DFT results

formula, space group, method, remark, result
Y4MgNi2In, Amm2, DFT (r2SCAN), -, cell volume V 384.2 Å³; number of formula units Z 2; volume per atom 24.01 Å³
K1 Mo1 Na1 O4, "P21/m, No. 11", DFT (r2SCAN), -, cell volume V 250.0 Å³; number of atoms in the cell 14
Ge2 In3 Rh1 Sr3, "P-62m, No. 189", DFT (r2SCAN), -, cell volume V 226.3 Å³; number of atoms in the cell 9; volume per atom 25.15 Å³
Ga1 N4 Sc3, "R-3m, No. 166", MACE-MPA-0 (machine-learned potential), -, cell volume V (hexagonal axes) 528.4 Å³; number of formula units Z 6
B4 Lu3 Ni11, "P6/mmm, No. 191", DFT (PBE), -, cell volume V 209.7 Å³; number of formula units Z 1
Ac2 Co1 Cu1 O6, "C2/m, No. 12", r²SCAN+U, -, cell volume V (20 atoms) 243.8 Å³
Ac4Ir2I, R-3m, r²SCAN+D4, -, "cell volume V (hexagonal axes, 21 atoms) 758.7 Å³"
Ag3Al, Fm-3m, DFT (PBEsol), -, cell volume V (Z = 4) 260.6 Å³
C6H6N2O2Se, "P-1, No. 2", r²SCAN+rVV10, -, cell volume V (Z = 2) 355.1 Å³; volume per atom 10.44 Å³
Ge1 Pt1 Sn2 Sr1, "I4mm, No. 107", DFT (r2SCAN), -, cell volume V 242.0 Å³; number of atoms in the cell 10; volume per atom 24.20 Å³
Al16 O23, "P1, No. 1", DFT (r2SCAN), -, cell volume V 372.8 Å³; number of formula units Z 1
WNbS2Se2, P-6m2, BEEF-vdW, -, cell volume V 129.5 Å³; number of formula units Z 1
Fe2 Ni1 Pd1, "P4/mmm, No. 123", DFT (PBEsol), -, cell volume V 147.1 Å³; number of formula units Z 3; volume per atom 12.26 Å³
Al1 N1 Y3, "Pm-3m, No. 221", optB86b-vdW, -, cell volume V 106.9 Å³; number of atoms in the cell 5
Cs1 Fe1 O4 Si1, "P63, No. 173", DFT (PBE), -, cell volume V 248.6 Å³; number of atoms in the cell 14; volume per atom 17.76 Å³
Cl4 I2 Tl2 Zr1, "C2/m, No. 12", DFT (PBEsol), -, cell volume V 567.8 Å³; number of formula units Z 2; volume per atom 31.55 Å³
Cr1 O3 W1, "P21/c, No. 14", r²SCAN+U, -, cell volume V (20 atoms) 224.4 Å³; volume per atom 11.22 Å³
Co3Ni3Ru2, Pmmm, PET-OMat-S (machine-learned potential), -, cell volume V (8 atoms) 92.45 Å³
Na2AuP, Cmcm, optB86b-vdW, -, cell volume V 342.9 Å³; number of atoms in the cell 16
As2 Sr3, "I-42d, No. 122", r²SCAN+rVV10, -, cell volume V 2558 Å³; number of atoms in the cell 80
Ga1 Ni1 O3, "P-1, No. 2", r²SCAN+U, -, cell volume V 409.2 Å³; number of formula units Z 8
Cu3 O6 Sc1 Y2, "C2/m, No. 12", MACE-MPA-0 (machine-learned potential), -, cell volume V 358.6 Å³; number of formula units Z 2
Al1 Ge1 Ni6, "P4/mmm, No. 123", DFT (PBE), -, cell volume V 91.24 Å³; number of formula units Z 1
Ho4 Tl3, "I-43d, No. 220", DFT (PBE), -, cell volume V (Z = 4) 805.0 Å³
C1 Cr4 N3, "P-6m2, No. 187", DFT (r2SCAN), -, cell volume V (Z = 1) 64.48 Å³
Ga2Te5, I4/m, DFT (LDA), -, cell volume V 419.4 Å³; number of formula units Z 2
Al1 As3 In3 Sb1, "R3m, No. 160", DFT (PBEsol), -, cell volume V (hexagonal axes) 680.3 Å³; number of atoms in the cell 24
Au1 F6 P1, "Fm-3m, No. 225", DFT (r2SCAN), doubtful, cell volume V (32 atoms) 558.5 Å³; volume per atom 17.45 Å³
Bi1 Gd1 O4, "P21/c, No. 14", DFT (r2SCAN), -, cell volume V (24 atoms) 330.6 Å³
I1 P1 S2 Zn4, "I-4, No. 82", hybrid DFT (HSE06), -, cell volume V (Z = 2) 362.1 Å³
Ag1 K2 S4 V1, "Fddd, No. 70", PET-MAD-S 1.6 (machine-learned potential), -, cell volume V 1671 Å³; number of atoms in the cell 64
RuSi2, Fm-3m, revPBE, -, cell volume V 185.9 Å³; number of formula units Z 4; volume per atom 15.49 Å³